Simulation summary

crystal & space group & theory & remark & result \\
\hline
CdZnTe$_{2}$ (cadmium zinc telluride) & R3m, no. 160 & HSE06 with spin–orbit coupling & - & undoped conductivity over relaxation time (900 K) 0.00063 ×10¹⁸ per Ω m s \\
TeSe$_{5}$ & C2, no. 5 & HSE06 with spin–orbit coupling & - & undoped conductivity over relaxation time (best conducting, 900 K) 0.0069 ×10¹⁸ per Ω m s; undoped conductivity over relaxation time (second, 900 K) 0.0031 ×10¹⁸ per Ω m s; undoped conductivity over relaxation time (third, 900 K) 0.0030 ×10¹⁸ per Ω m s \\
beta-BaZn$_{2}$As$_{2}$ & - & r²SCAN with spin–orbit coupling & The undoped crystal's own electrons and holes change the coefficient by 10 μV/K or more up to 10¹⁹ per cm³ at 300 K, up to 10²⁰ at 600 K and up to 10²⁰ at 900 K, and the second set's often at heavier doping and lower temperature too. Those values, of which some even have their sign reversed, hang on the overlap, and on giving electrons and holes the same relaxation time. r2SCAN can close a real gap. HSE06 gives these bands a gap of 0.27 eV & undoped conductivity over relaxation time (a, 300 K) 0.99 ×10¹⁸ per Ω m s; undoped conductivity over relaxation time (a, 600 K) 2.6 ×10¹⁸ per Ω m s; undoped conductivity over relaxation time (a, 900 K) 5.0 ×10¹⁸ per Ω m s; undoped conductivity over relaxation time (c, 300 K) 1.1 ×10¹⁸ per Ω m s; undoped conductivity over relaxation time (c, 600 K) 2.4 ×10¹⁸ per Ω m s; undoped conductivity over relaxation time (c, 900 K) 3.7 ×10¹⁸ per Ω m s \\
Ag$_{2}$SnTeS$_{2}$ & Cmc2$_{1}$, no. 36 & HSE06 with spin–orbit coupling & - & undoped conductivity over relaxation time (600 K) 0.00013 ×10¹⁸ per Ω m s; undoped conductivity over relaxation time (900 K) 0.0076 ×10¹⁸ per Ω m s \\
Ba$_{2}$Ca$_{2}$BiAsO & I4mm, no. 107 & r²SCAN with spin–orbit coupling & The undoped crystal's own electrons and holes change the coefficient by 10 μV/K or more up to 10¹⁹ per cm³ at 600 K and up to 10¹⁹ at 900 K, and the second set's often at heavier doping and lower temperature too. Those values hang on the gap, and on giving electrons and holes the same relaxation time. r2SCAN usually makes a gap too narrow. HSE06 gives these bands a gap of 0.39 eV & undoped conductivity over relaxation time (300 K) 0.012 ×10¹⁸ per Ω m s; undoped conductivity over relaxation time (600 K) 0.31 ×10¹⁸ per Ω m s; undoped conductivity over relaxation time (900 K) 1.1 ×10¹⁸ per Ω m s \\
ZrCuGeAs & P4/nmm, no. 129 & r²SCAN with spin–orbit coupling & The undoped crystal's own electrons and holes change the coefficient by 10 μV/K or more up to 10²¹ per cm³ at 300 K, up to 10²¹ at 600 K and up to 10²¹ at 900 K, and the second set's often at heavier doping and lower temperature too. Those values, of which some even have their sign reversed, hang on the overlap, and on giving electrons and holes the same relaxation time. r2SCAN can close a real gap & undoped conductivity over relaxation time (300 K) 190 ×10¹⁸ per Ω m s; undoped conductivity over relaxation time (600 K) 190 ×10¹⁸ per Ω m s; undoped conductivity over relaxation time (900 K) 190 ×10¹⁸ per Ω m s \\
WNiP$_{2}$ (tungsten nickel phosphide) & P6$_{3}$/mmc, no. 194 & r²SCAN with spin–orbit coupling & The undoped crystal's own electrons and holes change the coefficient by 10 μV/K or more up to 10²¹ per cm³ at 300 K, up to 10²¹ at 600 K and up to 10²¹ at 900 K, and the second set's often at heavier doping and lower temperature too. Those values, of which some even have their sign reversed, hang on the overlap, and on giving electrons and holes the same relaxation time. r2SCAN can close a real gap. HSE06 gives these bands no gap & undoped conductivity over relaxation time (a, 300 K) 220 ×10¹⁸ per Ω m s; undoped conductivity over relaxation time (a, 600 K) 220 ×10¹⁸ per Ω m s; undoped conductivity over relaxation time (a, 900 K) 220 ×10¹⁸ per Ω m s; undoped conductivity over relaxation time (c, 300 K) 250 ×10¹⁸ per Ω m s; undoped conductivity over relaxation time (c, 600 K) 250 ×10¹⁸ per Ω m s; undoped conductivity over relaxation time (c, 900 K) 250 ×10¹⁸ per Ω m s \\
Sb$_{2}$S$_{3}$ & P2$_{1}$/m, no. 11 & r²SCAN with spin–orbit coupling & The undoped crystal's own electrons and holes change the coefficient by 10 μV/K or more up to 10¹⁸ per cm³ at 900 K, and the second set's often at heavier doping and lower temperature too. Those values hang on the gap, and on giving electrons and holes the same relaxation time. r2SCAN usually makes a gap too narrow & undoped conductivity over relaxation time (best conducting, 600 K) 0.00060 ×10¹⁸ per Ω m s; undoped conductivity over relaxation time (best conducting, 900 K) 0.034 ×10¹⁸ per Ω m s; undoped conductivity over relaxation time (second, 600 K) 0.00027 ×10¹⁸ per Ω m s; undoped conductivity over relaxation time (second, 900 K) 0.018 ×10¹⁸ per Ω m s; undoped conductivity over relaxation time (third, 600 K) 0.00012 ×10¹⁸ per Ω m s; undoped conductivity over relaxation time (third, 900 K) 0.0073 ×10¹⁸ per Ω m s \\
InSiSe$_{3}$ & P$\bar{3}$1m, no. 162 & HSE06 with spin–orbit coupling & - & undoped conductivity over relaxation time (900 K) 0.00040 ×10¹⁸ per Ω m s \\
Sb$_{4}$Te$_{3}$Se$_{3}$ & Cm, no. 8 & r²SCAN with spin–orbit coupling & The undoped crystal's own electrons and holes change the coefficient by 10 μV/K or more up to 10¹⁸ per cm³ at 300 K, up to 10¹⁹ at 600 K and up to 10²⁰ at 900 K, and the second set's often at heavier doping and lower temperature too. Those values hang on the gap, and on giving electrons and holes the same relaxation time. r2SCAN usually makes a gap too narrow. HSE06 gives these bands a gap of 0.06 eV & undoped conductivity over relaxation time (third, 300 K) 0.15 ×10¹⁸ per Ω m s; undoped conductivity over relaxation time (third, 600 K) 0.49 ×10¹⁸ per Ω m s; undoped conductivity over relaxation time (third, 900 K) 1.2 ×10¹⁸ per Ω m s \\
BiZrO$_{4}$ (bismuth zirconium oxide) & P$\bar{1}$, no. 2 & r²SCAN with spin–orbit coupling & The undoped crystal's own electrons and holes change the coefficient by 10 μV/K or more up to 10¹⁸ per cm³ at 900 K, and the second set's often at heavier doping and lower temperature too. Those values hang on the gap, and on giving electrons and holes the same relaxation time. r2SCAN usually makes a gap too narrow. HSE06 gives these bands a gap of 2.26 eV & undoped conductivity over relaxation time (best conducting, 900 K) 0.0014 ×10¹⁸ per Ω m s; undoped conductivity over relaxation time (second, 900 K) 0.0011 ×10¹⁸ per Ω m s; undoped conductivity over relaxation time (third, 900 K) 0.00063 ×10¹⁸ per Ω m s \\
3R-MoSeS & R3m & HSE06 with spin–orbit coupling & - & undoped conductivity over relaxation time (a, 900 K) 0.0033 ×10¹⁸ per Ω m s; undoped conductivity over relaxation time (c, 900 K) 0.0023 ×10¹⁸ per Ω m s \\
Sb$_{2}$TeSe$_{2}$ & R3m, no. 160 & r²SCAN with spin–orbit coupling & The undoped crystal's own electrons and holes change the coefficient by 10 μV/K or more up to 10¹⁹ per cm³ at 600 K and up to 10²⁰ at 900 K, and the second set's often at heavier doping and lower temperature too. Those values hang on the gap, and on giving electrons and holes the same relaxation time. r2SCAN usually makes a gap too narrow. HSE06 gives these bands a gap of 0.32 eV & undoped conductivity over relaxation time (300 K) 0.016 ×10¹⁸ per Ω m s; undoped conductivity over relaxation time (600 K) 0.42 ×10¹⁸ per Ω m s; undoped conductivity over relaxation time (900 K) 1.8 ×10¹⁸ per Ω m s \\
wurtzite AlSb & - & HSE06 with spin–orbit coupling & - & undoped conductivity over relaxation time (900 K) 0.0018 ×10¹⁸ per Ω m s \\
PdF4 & Fdd2 & r²SCAN with spin–orbit coupling & The undoped crystal's own electrons and holes change the coefficient by 10 μV/K or more up to 10¹⁹ per cm³ at 900 K, and the second set's often at heavier doping and lower temperature too. Those values hang on the gap, and on giving electrons and holes the same relaxation time. r2SCAN usually makes a gap too narrow. HSE06 gives these bands a gap of 2.97 eV; The holes are so heavy that they may hop rather than move in bands, which the calculation assumes & undoped conductivity over relaxation time (600 K) 5.5e-05 ×10¹⁸ per Ω m s; undoped conductivity over relaxation time (900 K) 0.0051 ×10¹⁸ per Ω m s \\
CaC$_{2}$ (calcium carbide) & I4/mmm, no. 139 & r²SCAN with spin–orbit coupling & - & undoped conductivity over relaxation time (900 K) 0.00047 ×10¹⁸ per Ω m s \\
CuInTeS & R3m, no. 160 & r²SCAN with spin–orbit coupling & The undoped crystal's own electrons and holes change the coefficient by 10 μV/K or more up to 10²¹ per cm³ at 300 K, up to 10²¹ at 600 K and up to 10²¹ at 900 K, and the second set's often at heavier doping and lower temperature too. Those values, of which some even have their sign reversed, hang on the overlap, and on giving electrons and holes the same relaxation time. r2SCAN can close a real gap. HSE06 gives these bands no gap & undoped conductivity over relaxation time (a, 300 K) 55 ×10¹⁸ per Ω m s; undoped conductivity over relaxation time (a, 600 K) 58 ×10¹⁸ per Ω m s; undoped conductivity over relaxation time (a, 900 K) 65 ×10¹⁸ per Ω m s; undoped conductivity over relaxation time (c, 300 K) 28 ×10¹⁸ per Ω m s; undoped conductivity over relaxation time (c, 600 K) 31 ×10¹⁸ per Ω m s; undoped conductivity over relaxation time (c, 900 K) 35 ×10¹⁸ per Ω m s \\
AgBiSeS & P6$_{3}$mc, no. 186 & r²SCAN with spin–orbit coupling & The undoped crystal's own electrons and holes change the coefficient by 10 μV/K or more up to 10¹⁹ per cm³ at 600 K and up to 10²⁰ at 900 K, and the second set's often at heavier doping and lower temperature too. Those values, of which some even have their sign reversed, hang on the gap, and on giving electrons and holes the same relaxation time. r2SCAN usually makes a gap too narrow. HSE06 gives these bands a gap of 0.85 eV & undoped conductivity over relaxation time (600 K) 0.046 ×10¹⁸ per Ω m s; undoped conductivity over relaxation time (900 K) 0.52 ×10¹⁸ per Ω m s \\
LiSr2Ge3 & Fmmm & HSE06 with spin–orbit coupling & - & undoped conductivity over relaxation time (a, 300 K) 68 ×10¹⁸ per Ω m s; undoped conductivity over relaxation time (a, 600 K) 71 ×10¹⁸ per Ω m s; undoped conductivity over relaxation time (a, 900 K) 75 ×10¹⁸ per Ω m s; undoped conductivity over relaxation time (b, 300 K) 36 ×10¹⁸ per Ω m s; undoped conductivity over relaxation time (b, 600 K) 37 ×10¹⁸ per Ω m s; undoped conductivity over relaxation time (b, 900 K) 39 ×10¹⁸ per Ω m s \\
Ca$_{2}$ZnSb$_{2}$ (calcium zinc antimonide) & Cmc2$_{1}$, no. 36 & r²SCAN with spin–orbit coupling & The undoped crystal's own electrons and holes change the coefficient by 10 μV/K or more up to 10¹⁸ per cm³ at 600 K and up to 10¹⁹ at 900 K, and the second set's often at heavier doping and lower temperature too. Those values, of which some even have their sign reversed, hang on the gap, and on giving electrons and holes the same relaxation time. r2SCAN usually makes a gap too narrow. HSE06 gives these bands a gap of 0.49 eV & undoped conductivity over relaxation time (300 K) 0.0022 ×10¹⁸ per Ω m s; undoped conductivity over relaxation time (600 K) 0.14 ×10¹⁸ per Ω m s; undoped conductivity over relaxation time (900 K) 0.71 ×10¹⁸ per Ω m s \\
LaIr4B4 & P42/n & HSE06 with spin–orbit coupling & - & undoped conductivity over relaxation time (a, 300 K) 45 ×10¹⁸ per Ω m s; undoped conductivity over relaxation time (a, 600 K) 44 ×10¹⁸ per Ω m s; undoped conductivity over relaxation time (a, 900 K) 45 ×10¹⁸ per Ω m s; undoped conductivity over relaxation time (c, 300 K) 260 ×10¹⁸ per Ω m s; undoped conductivity over relaxation time (c, 600 K) 250 ×10¹⁸ per Ω m s; undoped conductivity over relaxation time (c, 900 K) 240 ×10¹⁸ per Ω m s \\
InGaTe$_{3}$ (indium gallium telluride) & Cc, no. 9 & HSE06 with spin–orbit coupling & - & undoped conductivity over relaxation time (best conducting, 600 K) 9.7e-05 ×10¹⁸ per Ω m s; undoped conductivity over relaxation time (best conducting, 900 K) 0.0085 ×10¹⁸ per Ω m s; undoped conductivity over relaxation time (second, 600 K) 4.1e-05 ×10¹⁸ per Ω m s; undoped conductivity over relaxation time (second, 900 K) 0.0039 ×10¹⁸ per Ω m s; undoped conductivity over relaxation time (third, 600 K) 2.8e-05 ×10¹⁸ per Ω m s; undoped conductivity over relaxation time (third, 900 K) 0.0027 ×10¹⁸ per Ω m s \\
Sr$_{2}$Ca$_{2}$Bi$_{2}$Se (strontium calcium bismuth selenide) & I4/mmm, no. 139 & HSE06 with spin–orbit coupling & - & undoped conductivity over relaxation time (a, 300 K) 4.5e-05 ×10¹⁸ per Ω m s; undoped conductivity over relaxation time (a, 600 K) 0.014 ×10¹⁸ per Ω m s; undoped conductivity over relaxation time (a, 900 K) 0.13 ×10¹⁸ per Ω m s; undoped conductivity over relaxation time (c, 300 K) 6.1e-05 ×10¹⁸ per Ω m s \\
Bi$_{2}$Cu$_{2}$O$_{2}$TeS & P4mm, no. 99 & HSE06 with spin–orbit coupling & - & undoped conductivity over relaxation time (300 K) 0.018 ×10¹⁸ per Ω m s; undoped conductivity over relaxation time (600 K) 0.67 ×10¹⁸ per Ω m s; undoped conductivity over relaxation time (900 K) 2.7 ×10¹⁸ per Ω m s \\